With r²SCAN, we obtain for the (10-10) surface of SrBPO5 (P3121) (ending in O (out of SrPO) over O, SrP (out of SrPO) and O) a vertical relaxation of surface oxygen (negative towards the centre of the slab) of -0.18 Å.
With r2SCAN+rVV10, we obtain for triclinic CsBi2Br7 (001) (No. 2) (terminated by Br over Br and Bi) a vertical relaxation of surface bromine (negative towards the centre of the slab) of 0.12 Å.
Calculations on the (101) surface of GdSnO (P4/nmm) (ending in Sn over O) with r²SCAN yield a vertical relaxation of surface tin (negative towards the centre of the slab) of -0.38 Å.
Calculations on tetragonal Sr2IrN2 (101) (No. 139) (terminated by Sr over N) with r²SCAN yield a vertical relaxation of surface strontium (negative towards the centre of the slab) of -0.21 Å.